{"formula": "ordered Hf0.5Zr0.25Ti0.25O2", "sg": "P2/m, #10", "xc": "r²SCAN", "volume of the unit cell [Å³]": 144.3, "number of atoms in the cell": 12, "volume per atom [Å³]": 12.02}
{"formula": "WV4C4P", "sg": "R-3m, #166", "xc": "r²SCAN", "unit-cell volume (hexagonal axes) [Å³]": 305.1, "number of formula units Z": 3}
{"formula": "molybdenum dioxide", "sg": "Fm-3m, #225", "xc": "PET-OMat-S (machine-learned potential)", "cell volume (Z = 4) [Å³]": 124.6}
{"formula": "MoCrSr2O6", "sg": "I4/m, #87", "xc": "r2SCAN+U", "volume of the conventional unit cell [Å³]": 241.2, "number of atoms in the cell": 20}
{"formula": "zirconium diselenide", "sg": "P-3m1, #164", "xc": "LDA", "unit cell volume (Z = 1) [Å³]": 70.17}
{"formula": "BaZnSbF7", "sg": "P21/c", "xc": "r²SCAN", "unit cell volume (40 atoms) [Å³]": 586.8}
{"formula": "lithium hafnate", "sg": "C2/m, #12", "xc": "r²SCAN", "unit cell volume [Å³]": 243.1, "number of atoms in the cell": 24}
{"formula": "ordered Ba0.25Sr0.75Al2", "sg": "R3m, #160", "xc": "r²SCAN", "unit-cell volume (hexagonal axes, 36 atoms) [Å³]": 865.4, "volume per atom [Å³]": 24.04}
{"formula": "Ni3V", "sg": "Pmmn, #59", "xc": "GGA-PBEsol", "unit-cell volume [Å³]": 86.12, "number of formula units Z": 2}
{"formula": "Pb2TiBeCa", "sg": "P4/nmm, #129", "xc": "SevenNet-0 (machine-learned potential)", "unit cell volume [Å³]": 232.6, "number of atoms in the cell": 10}
{"formula": "ordered Mg0.5Cd0.5Te", "sg": "I-42d, #122", "xc": "revPBE+D3(BJ)", "unit cell volume (16 atoms) [Å³]": 527.7}
{"formula": "diamond cubic silicon", "sg": "Fd-3m, #227", "xc": "GFN1-xTB (tight binding)", "unit-cell volume (8 atoms) [Å³]": 175.9}
{"formula": "strontium carbide-II", "sg": "C2/c, #15", "xc": "SCAN+rVV10", "cell volume [Å³]": 227.7, "number of atoms in the cell": 12, "volume per atom [Å³]": 18.97}
{"formula": "Al2PAs", "sg": "P-4m2, #115", "xc": "PET-OMAD-S (machine-learned potential)", "cell volume V [Å³]": 86.50, "number of formula units Z": 1}
{"formula": "TiCe3Rb3S8", "sg": "R-3m, #166", "xc": "r2SCAN+rVV10", "cell volume (hexagonal axes, Z = 3) [Å³]": 1325}
{"formula": "ZnCs2O2", "sg": "Ibam, #72", "xc": "r2SCAN+rVV10", "unit cell volume [Å³]": 435.2, "number of atoms in the cell": 20}
{"formula": "rhombohedral bismuth", "sg": "R-3m, #166", "xc": "LDA", "conventional cell volume (hexagonal axes) [Å³]": 200.5, "number of atoms in the cell": 6, "volume per atom [Å³]": 33.42}
{"formula": "scheelite-type UGeO4", "xc": "r2SCAN+U", "unit cell volume (24 atoms) [Å³]": 293.8}
{"formula": "C3H7NO2Te", "sg": "P212121, #19", "xc": "r2SCAN+D3(BJ)", "unit-cell volume [Å³]": 586.8, "number of formula units Z": 4}
{"formula": "Y2CaH4O2", "sg": "I4/mmm, #139", "xc": "r²SCAN", "unit cell volume [Å³]": 237.6, "number of atoms in the cell": 18}
{"formula": "zinc bromide", "sg": "I41/acd, #142", "xc": "r²SCAN", "cell volume V [Å³]": 2988, "number of atoms in the cell": 96, "volume per atom [Å³]": 31.12}
{"formula": "Al6RhAgW4", "sg": "P-3m1, #164", "xc": "GGA-PBEsol", "unit-cell volume (Z = 1) [Å³]": 173.4}
{"formula": "CaRh2O4", "sg": "P21/m", "xc": "r²SCAN", "cell volume V (14 atoms) [Å³]": 174.6}
{"formula": "nitratine (sodium nitrate)", "sg": "R-3c, #167", "xc": "r²SCAN", "unit cell volume (hexagonal axes) [Å³]": 365.7, "number of formula units Z": 6, "volume per atom [Å³]": 12.19}
{"formula": "Bi2SrBaS5", "sg": "Cm, #8", "xc": "GGA-PBEsol", "volume of the unit cell [Å³]": 514.9, "number of atoms in the cell": 18, "volume per atom [Å³]": 28.60}
{"formula": "ordered GeS0.25Se0.25Te0.5", "sg": "P2/m, #10", "xc": "GGA-PBE", "unit cell volume (8 atoms) [Å³]": 193.6}
{"formula": "marcasite-type ruthenium diarsenide", "xc": "GGA-PBE", "volume of the unit cell [Å³]": 103.0, "number of formula units Z": 2}
{"formula": "PdCoSi2", "sg": "Pmn21, #31", "xc": "MACE-MPA-0 (machine-learned potential)", "unit-cell volume (8 atoms) [Å³]": 105.7}
{"formula": "CaYSeS", "sg": "P4mm", "xc": "HSE", "cell volume V (8 atoms) [Å³]": 184.8}
{"formula": "ScCo2Sn", "sg": "Fm-3m", "xc": "GGA-PBEsol", "unit cell volume [Å³]": 228.9, "number of formula units Z": 4, "volume per atom [Å³]": 14.31}
{"formula": "InGaAl2Sb4", "sg": "P-42m", "xc": "PET-OMat-S+D3(BJ) (machine-learned potential)", "volume of the conventional unit cell (8 atoms) [Å³]": 243.5}
{"formula": "TlYNa2", "sg": "Fm-3m, #225", "xc": "r²SCAN", "volume of the unit cell [Å³]": 413.8, "number of atoms in the cell": 16}